Computed values

Ag9Rh4La11 in Cmmm, #65
functional: r2SCAN
lanthanum 5d density of states at the Fermi energy per eV per lanthanum atom: 1.22
lanthanum 4f density of states at the Fermi energy per eV per lanthanum atom: 0.12
rhodium 4d density of states at the Fermi energy per eV per rhodium atom: 0.27
silver 4d density of states at the Fermi energy per eV per silver atom: 0.065

TaTi3Te8 in R-3m, #166
functional: r2SCAN+rVV10
titanium 3d density of states at the Fermi energy per eV per titanium atom: 0.92
tantalum 5d density of states at the Fermi energy per eV per tantalum atom: 1.06
tellurium 5s density of states at the Fermi energy per eV per tellurium atom: 0.006
tellurium 5p density of states at the Fermi energy per eV per tellurium atom: 0.13

Fe3VTi4 in P4/mmm, #123
functional: r2SCAN
titanium 3d density of states at the Fermi energy per eV per titanium atom: 0.54
vanadium 3d density of states at the Fermi energy per eV per vanadium atom: 0.82
iron 3d density of states at the Fermi energy per eV per iron atom: 0.21

RuCoTaMg in F-43m, #216
functional: r2SCAN
tantalum 5d density of states at the Fermi energy per eV per tantalum atom: 0.18
cobalt 3d density of states at the Fermi energy per eV per cobalt atom: 0.20
ruthenium 4d density of states at the Fermi energy per eV per ruthenium atom: 0.13

Al2Y5As in I4/mcm, #140
functional: r2SCAN
yttrium 4d density of states at the Fermi energy per eV per yttrium atom: 0.98
aluminum 3p density of states at the Fermi energy per eV per aluminum atom: 0.27
arsenic 4s density of states at the Fermi energy per eV per arsenic atom: 0.015
arsenic 4p density of states at the Fermi energy per eV per arsenic atom: 0.070

Zn3PdHf2 in Fmmm, #69
functional: r2SCAN
hafnium 5d density of states at the Fermi energy per eV per hafnium atom: 1.37
palladium 4d density of states at the Fermi energy per eV per palladium atom: 0.29
zinc 3d density of states at the Fermi energy per eV per zinc atom: 0.020

La4GeSe2S in Imma, #74
functional: r2SCAN+rVV10
lanthanum 5d density of states at the Fermi energy per eV per lanthanum atom: 0.59
lanthanum 4f density of states at the Fermi energy per eV per lanthanum atom: 0.11
germanium 4s density of states at the Fermi energy per eV per germanium atom: 0.002
germanium 4p density of states at the Fermi energy per eV per germanium atom: 0.15
selenium 4p density of states at the Fermi energy per eV per selenium atom: 0.064
sulfur 3p density of states at the Fermi energy per eV per sulfur atom: 0.040

MnAg3TlSe4 in P-43m, #215
functional: r2SCAN+rVV10
thallium 6s density of states at the Fermi energy per eV per thallium atom: 0.015
thallium 6p density of states at the Fermi energy per eV per thallium atom: 0.13
silver 4d density of states at the Fermi energy per eV per silver atom: 0.22
manganese 3d density of states at the Fermi energy per eV per manganese atom: 0.47
selenium 4p density of states at the Fermi energy per eV per selenium atom: 0.61

NbTiSi2As2 in P4mm, #99
functional: r2SCAN
titanium 3d density of states at the Fermi energy per eV per titanium atom: 0.63
niobium 4d density of states at the Fermi energy per eV per niobium atom: 0.53
silicon 3p density of states at the Fermi energy per eV per silicon atom: 0.10
arsenic 4s density of states at the Fermi energy per eV per arsenic atom: 0.020
arsenic 4p density of states at the Fermi energy per eV per arsenic atom: 0.16

Sn2PtCs in Cmcm, #63
functional: r2SCAN
platinum 5d density of states at the Fermi energy per eV per platinum atom: 0.28
tin 5s density of states at the Fermi energy per eV per tin atom: 0.045
tin 5p density of states at the Fermi energy per eV per tin atom: 0.60

Sr2CoO4 in Pmmn
functional: r2SCAN+U
strontium 4d density of states at the Fermi energy per eV per strontium atom: 0.004
cobalt 3d density of states at the Fermi energy per eV per cobalt atom: 0.070
oxygen 2p density of states at the Fermi energy per eV per oxygen atom: 0.060

Ni6AgAl in P4/mmm
functional: r2SCAN
nickel 3d density of states at the Fermi energy per eV per nickel atom: 0.76
silver 4d density of states at the Fermi energy per eV per silver atom: 0.17
aluminum 3p density of states at the Fermi energy per eV per aluminum atom: 0.16